Simulation summary

largely disordered AlMg/HfSiO4, with 7 O/nm² at the interface was studied in r²SCAN (remark: a learned potential made the glass), where its Φ_m,vac (separated metal slab) equals 3.402 eV.